First-principles data

C18H8B2N4O4 (P-1) by r2SCAN+rVV10 → O 2p orbital occupancy per atom 4.5, O 2p-band center vs. VBM (occupied states) -5.28 eV, N 2p orbital occupancy per atom 3.4, N 2p-band center vs. VBM (occupied states) -4.22 eV
Sc5Rh4Sn (P4/mmm) by r2SCAN → Sc 3d orbital occupancy per atom 1.8, centre of gravity of the occupied Sc 3d states with respect to the Fermi energy -2.56 eV, Rh 4d orbital occupancy per atom 8.4, centre of gravity of the occupied Rh 4d states with respect to the Fermi energy -2.91 eV, Sn 5s orbital occupancy per atom 1.5, centre of gravity of the occupied Sn 5s states with respect to the Fermi energy -7.71 eV
CoPd2 (Pnma) by r2SCAN → Co 3d orbital occupancy per atom 7.5, centre of gravity of the occupied Co 3d states with respect to the Fermi energy -2.81 eV, Pd 4d orbital occupancy per atom 9.3, centre of gravity of the occupied Pd 4d states with respect to the Fermi energy -3.01 eV
Zr2SiP3 (P-4m2) by r2SCAN → Zr 4d orbital occupancy per atom 3.1, centre of gravity of the occupied Zr 4d states with respect to the Fermi energy -2.95 eV, Si 3p orbital occupancy per atom 2.7, P 3p orbital occupancy per atom 3.6, centre of gravity of the occupied P 3p states with respect to the Fermi energy -3.22 eV
Na2ScGaBr6 (R3) by r2SCAN+rVV10 → Sc 3d orbital occupancy per atom 1.5, Ga 4s orbital occupancy per atom 1.9, Ga 4s-band center vs. VBM (occupied states) -2.86 eV, Ga 4p orbital occupancy per atom 0.9, Br 4p orbital occupancy per atom 5.5, Br 4p-band center vs. VBM (occupied states) -2.22 eV
BaIr2Ga2B (P4/mmm) by r2SCAN → Ga 4p orbital occupancy per atom 2.3, centre of gravity of the occupied Ga 4p states with respect to the Fermi energy -3.60 eV, B 2p orbital occupancy per atom 2.4, centre of gravity of the occupied B 2p states with respect to the Fermi energy -5.41 eV
C20H18B2N2O12 (P-1) by r2SCAN+rVV10 → C 2p orbital occupancy per atom 2.6, C 2p-band center vs. VBM (occupied states) -4.57 eV, H 1s orbital occupancy per atom 0.6, H 1s-band center vs. VBM (occupied states) -6.02 eV, B 2p orbital occupancy per atom 1.3, B 2p-band center vs. VBM (occupied states) -3.93 eV
Y2Pd3PtAl2 (P3m1) by r2SCAN → Al 3p orbital occupancy per atom 2.2, centre of gravity of the occupied Al 3p states with respect to the Fermi energy -3.13 eV
Ca2Pd3GeSi4 (P-4m2) by r2SCAN → Si 3p orbital occupancy per atom 3.0, centre of gravity of the occupied Si 3p states with respect to the Fermi energy -3.59 eV
SiS2 (Pna2_1) by r2SCAN → Si 3p orbital occupancy per atom 2.2, S 3p orbital occupancy per atom 4.6, S 3p-band center vs. VBM (occupied states) -2.29 eV
ThIr2Ge2 (P4/nmm) by r2SCAN → Th 6d orbital occupancy per atom 2.7, centre of gravity of the occupied Th 6d states with respect to the Fermi energy -3.02 eV, Th 5f orbital occupancy per atom 0.6, centre of gravity of the occupied Th 5f states with respect to the Fermi energy -2.09 eV, Ir 5d orbital occupancy per atom 8.0, centre of gravity of the occupied Ir 5d states with respect to the Fermi energy -3.25 eV
CsTlTcF6 (P4_2nm) by r2SCAN → Cs 5p orbital occupancy per atom 5.9, Cs 5p-band center vs. VBM (occupied states) -6.67 eV, Tl 6s orbital occupancy per atom 1.9, Tl 6s-band center vs. VBM (occupied states) -3.19 eV, Tl 6p orbital occupancy per atom 0.3, Tl 6p-band center vs. VBM (occupied states) -4.52 eV
La2YMgO (P4/mmm) by r2SCAN+rVV10 → O 2p orbital occupancy per atom 4.8, centre of gravity of the occupied O 2p states with respect to the Fermi energy -5.45 eV
EuThGe2O7 (C2) by r2SCAN → O 2p orbital occupancy per atom 4.9, centre of gravity of the occupied O 2p states with respect to the Fermi energy -6.26 eV
BiSb3O9 (P2_1/m) by r2SCAN → Bi 6s orbital occupancy per atom 1.9, Bi 6s-band center vs. VBM (occupied states) -8.18 eV, Bi 6p orbital occupancy per atom 1.2, Bi 6p-band center vs. VBM (occupied states) -4.12 eV, Sb 5s orbital occupancy per atom 0.7, Sb 5s-band center vs. VBM (occupied states) -8.56 eV
CrThS3 (Pnma) by r2SCAN → Cr 3d orbital occupancy per atom 4.8, Cr 3d-band center vs. VBM (occupied states) -2.18 eV, Th 6d orbital occupancy per atom 2.2, Th 5f orbital occupancy per atom 0.6, Th 5f-band center vs. VBM (occupied states) -2.97 eV, S 3p orbital occupancy per atom 4.6